| Crystal | Symmetry | Case | Method | Result |
|---|---|---|---|---|
| tetragonal PdCu4Al5 | No. 123 | - | DFT-r2SCAN | elastic stiffness C11 152 GPa; elastic stiffness C12 123 GPa; elastic stiffness C13 130 GPa; elastic stiffness C33 203 GPa; elastic stiffness C44 109 GPa; elastic stiffness C66 51.6 GPa |
| rhombohedral PtPdNi2 | No. 166 | (11-20) surface plane, film thickness 4.0 Å | DFT-PBEsol | electron work function 4.9 eV |
| orthorhombic Sc6Pd5Ag | No. 71 | - | DFT-r2SCAN | 3d-projected electron count per Sc site in the occupied bands 1.8; scandium 3d band centre (filled states only, Fermi level at zero) -2.32 eV; 4d-projected electron count per Pd site in the occupied bands 9.3; palladium 4d band centre (filled states only, Fermi level at zero) -3.68 eV; 4d-projected electron count per Ag site in the occupied bands 9.7; silver 4d band centre (filled states only, Fermi level at zero) -5.67 eV |
| cubic ZnGa6SiAs8 | No. 216 | - | DFT-HSE06 | computed VBM–CBM gap 0.7 eV |
| monoclinic Zr5MoN6 | No. 12 | - | DFT-r2SCAN | imaginary part of the dielectric constant due to interband transitions at 3 eV 3.6; imaginary part of the dielectric constant due to interband transitions at 5 eV 4.7 |
| monoclinic Li2MnTi2S6 | No. 12 | - | DFT-r2SCAN | NN Ti–S separation 2.43 Å; NN Mn–S separation 2.50 Å; NN Li–S separation 2.58 Å |
| monoclinic Ta3Te4Se2 | No. 12 | - | r2SCAN+rVV10 | volume per atom 25 Å³/atom |
| orthorhombic V2FePt5 | No. 65 | - | PBEsol+DMFT | largest local d moment surviving at long times in the paramagnet 2.311 μ_B; largest instantaneous d-shell moment m_inst 2.614 μ_B |
| cubic LuPb3 | No. 221 | - | DFT-r2SCAN | volume per atom 28 Å³/atom |
| YAgZnF6 | P-31c | - | DFT-r2SCAN | V_zz at the Ag nucleus 2.01 ×10²¹ V/m²; η_Q(Ag) 0.00; V_zz at the Y nucleus 8.61 ×10²¹ V/m²; η_Q(Y) 0.00; V_zz at the Zn nucleus 1.46 ×10²¹ V/m²; η_Q(Zn) 0.00 |
| rhombohedral ScTlPo2 | No. 166 | - | r2SCAN+rVV10 | V_zz at the Sc nucleus -0.49 ×10²¹ V/m²; η_Q(Sc) 0.00; Sc quadrupolar coupling constant C_Q (absolute value) 2.63 MHz; highest ν_NQR(Sc) 0.563 MHz; V_zz at the Tl nucleus -4.43 ×10²¹ V/m²; η_Q(Tl) 0.00 |
| rhombohedral Ca3Ni7SiGe | No. 166 | R-3m chemical order, 100% hetero-pairs | DFT-PBEsol | longitudinal wave velocity of the polycrystalline aggregate 5.529 km s⁻¹; shear sound speed (polycrystalline) 3.026 km s⁻¹; elastic-constant Debye temperature T_D 411.5 K |